1. F₃O₃Tl₃W [R3]: DFT-HSE06 (remark: doubtful: it relaxed to a cell whose proportions differ from the given one's by over 8%) formation energy per atom -1.94 eV atom⁻¹
2. C₂H₈Cl₂CoN₄S₂ [Cc]: r2SCAN+rVV10 effective hole mass along a direction 2° from the a axis 2.6 mₑ, hole effective mass at 2° from the normal to the ab plane 12 mₑ, m_h* along b 21 mₑ
3. Ba₃PSb [P2₁/c]: r2SCAN+rVV10 electric field gradient V_zz at Sb -3.61 ×10²¹ V/m², electric field gradient asymmetry η at the antimony nucleus 0.70, modulus of the antimony nuclear quadrupole coupling e²Qq/h 47.3 MHz, max. NQR freq. (Sb) 13.2 MHz, electric field gradient V_zz at P 2.15 ×10²¹ V/m², electric field gradient asymmetry η at the phosphorus nucleus 0.72
4. ISSc [Pmmn]: DFT-r2SCAN modulus of rigidity (G) 13 GPa, elastic modulus (E) 32 GPa